Simulation summary

Ru<sub>4</sub>CuAl<sub>5</sub> (P4/mmm); r²SCAN; unit cell volume: 132.2 Å³; number of atoms in the cell: 10
Sn<sub>3</sub>SiS<sub>4</sub>Se<sub>4</sub> (P2/m); rev-vdW-DF2; unit cell volume: 285.0 Å³; number of formula units Z: 1